Simulation summary

| Formula | Space group | System | Method | Result |
|---|---|---|---|---|
| LuAP | Imma, no. 74 | electron carriers | HSE06+SOC | thermoelectric power (TEP) at 900 K with doping of 1e+18 per cubic centimetre -586 μV K⁻¹; thermoelectric power (TEP) at 900 K with doping of 1e+19 per cubic centimetre -388 μV K⁻¹; thermoelectric power (TEP) at 900 K with doping of 1e+20 per cubic centimetre -200 μV K⁻¹; thermoelectric power (TEP) at 900 K with doping of 1e+21 per cubic centimetre -65 μV K⁻¹ |
| strontium dialuminate | C2/c, no. 15 | electron carriers | HSE06+SOC | thermoelectric power (TEP) at 900 K with doping of 1e+18 per cubic centimetre -529 μV K⁻¹; thermoelectric power (TEP) at 900 K with doping of 1e+19 per cubic centimetre -332 μV K⁻¹; thermoelectric power (TEP) at 900 K with doping of 1e+20 per cubic centimetre -151 μV K⁻¹ |
| lead(II) oxide | Pnma, no. 62 | electron carriers | r2SCAN+SOC | thermoelectric power (TEP) at 900 K with doping of 1e+18 per cubic centimetre -618 μV K⁻¹; thermoelectric power (TEP) at 900 K with doping of 1e+19 per cubic centimetre -421 μV K⁻¹; thermoelectric power (TEP) at 900 K with doping of 1e+20 per cubic centimetre -232 μV K⁻¹; thermoelectric power (TEP) at 900 K with doping of 1e+21 per cubic centimetre -83 μV K⁻¹ |
| Rb2CuTaS4 | Fddd | electrons | HSE06+SOC | thermoelectric power (TEP) at 900 K with doping of 1e+18 per cubic centimetre -759 μV K⁻¹; thermoelectric power (TEP) at 900 K with doping of 1e+19 per cubic centimetre -560 μV K⁻¹; thermoelectric power (TEP) at 900 K with doping of 1e+20 per cubic centimetre -362 μV K⁻¹; thermoelectric power (TEP) at 900 K with doping of 1e+21 per cubic centimetre -161 μV K⁻¹ |